First-principles data

crystal & space group & theory & Bader volume averaged over Hf sites [Å3] & Bader volume averaged over Ti sites [Å3] & Bader volume averaged over Mn sites [Å3] \\
\hline
ordered Hf$_{0.25}$Ti$_{0.75}$Mn & P4/mmm & DFT-r2SCAN & 16.3 & 11.7 & 18.3 \\